First-principles data

With r²SCAN+rVV10, we obtain for BiSb3Te3 (space group R-3m, #166) an elastic stiffness C11 of 81.0 GPa, an elastic stiffness C12 of 21.8 GPa, an elastic stiffness C13 of 21.9 GPa, an elastic stiffness C33 of 34.9 GPa, an elastic stiffness C44 of 26.3 GPa and an elastic stiffness C14 of -14.1 GPa.
With GGA-PBEsol, we obtain for Li2GaAlSe2S2 (space group C2) a volume of 20.9 Å³ per atom.
With r²SCAN, we obtain for ordered Ca2Mg0.5Zn0.5Ga (space group R-3m, #166) (remark: metallic, and in good metals electrons carry most of the heat) a K/μ of 1.48, a longitudinal elastic wave velocity (vl) of 4.72 km s⁻¹, a transverse sound velocity of 2.82 km s⁻¹, an average speed of sound of 3.12 km s⁻¹, a Debye temperature θD of 315 K and a minimum lattice thermal conductivity κ_min of 0.67 W m⁻¹ K⁻¹.
Calculations on K2CuVSe4 (space group Fddd) with HSE yield a computed direct band gap of 2.09 eV and a computed fundamental gap including spin–orbit effects of 1.91 eV.
Calculations on GaSc2S4 (space group Fd-3m, #227) with r²SCAN yield a CIELAB lightness L* of 47, a CIELAB a* of 0.00, a b* coordinate in CIELAB colour space of -14 and a C*ab of 14.
Experiment gives TiO2 (anatase, I41/amd) a smallest direct gap of 3.5 eV. Calculations on TiO2 (space group Fd-3m, #227) with QSGW yield a minimum direct band gap (QSGW) of 7.25 eV.
With r²SCAN, we obtain for Ra2EuTeO6 (space group Fm-3m) an imaginary part of the dielectric constant due to interband transitions at 3 eV of 1.1 and an imaginary part of the dielectric constant due to interband transitions at 5 eV of 0.98.
Calculations on SnCu5U (space group P6_3/mmc, #194) with r²SCAN yield a DOS at the Fermi level (SOC included) of 0.41 per eV per atom.
With r²SCAN with HSE06 band edges, we obtain for V_S in tetragonal Cu2S an unpaired electron count at charge 0 of 0.00 and an unpaired electron count at charge -1 of 1.
Calculations on PdIr2Hf (space group P4/mmm, #123) with r²SCAN yield an absolute value of eQV_zz/h at the palladium nucleus of 36.4 MHz and a highest Pd NQR frequency of 10.9 MHz.
Calculations on the B20 GaPd(001) surface (slab thickness = 7.3 Å) with N12 yield an E_vac − EF of 4.19 eV.
Calculations on RuCo3 (space group P-6m2, #187) with WC yield a computed band-gap energy of 0.00 eV.
Calculations on the Ag2Ca3(100) surface (space group P4/mbm, #127) (slab thickness = 4.0 Å) with r²SCAN (remark: doubtful) yield a density of states within about 0.2 eV of the Fermi energy of 0.781 states/eV per atom.
Calculations on ZrGeSe3S (space group Cmc2_1, #36) with r²SCAN+rVV10 (remark: without LO-TO splitting) yield a highest optical phonon frequency at Γ of 417 cm-1.
With r²SCAN, we obtain for PtDyP (space group P-6m2, #187) a CIELAB lightness L* of 71, a CIELAB a* of 2, a b* coordinate in CIELAB colour space of 7 and a C*ab of 7.
Calculations on H_i in CaFe2O4-type La2BaO4 (at the defect's most favorable μ limit) with r²SCAN with HSE06 band edges (remark: further charges may be stable) yield a formation energy in the +1 charge state with the Fermi level at the valence band maximum of -1.95 eV and a formation energy in the -1 charge state with the Fermi level at the valence band maximum of 4.48 eV.
With r²SCAN, we obtain for Ni2MgCaGe2 (space group P-3m1, #164) a λ_dip (reflectance) of 460 nm and a R at the reflectance dip of 34 %.
Calculations on YCo3Si7 (space group R-3c) with r²SCAN yield a CIELAB lightness L* of 77, a CIELAB a* of 0.00, a b* coordinate in CIELAB colour space of 2 and a C*ab of 2.
Calculations on Li5HF4 (space group R-3m, #166) with AM05 yield a computed largest gap near EF of 5.115 eV and a computed HOMO-LUMO gap of 5.115 eV.
Calculations on Be(NO3)2·4H2O (space group I-42d, #122) with r²SCAN+rVV10 yield an elastic stiffness C11 of 43.4 GPa, an elastic stiffness C12 of 26.6 GPa, an elastic stiffness C13 of 18.2 GPa, an elastic stiffness C33 of 28.3 GPa, an elastic stiffness C44 of 7.4 GPa and an elastic stiffness C66 of 17.8 GPa.
Calculations on CuSrSbF (space group P4/nmm, #129) with HSE yield a ΔHf of -1.79 eV per atom.
Calculations on RbV2SbO8 (space group C2/m) with r²SCAN yield a ΔHf of -2.26 eV per atom.
With r²SCAN, we obtain for Ru12Y2Si7 (space group P-6, #174) a CIELAB lightness L* of 80, a CIELAB a* of -1, a b* coordinate in CIELAB colour space of 2 and a C*ab of 3.
With r²SCAN, we obtain for BeSrGe (space group P6_3/mmc, #194) a volume of 22.0 Å³ per atom.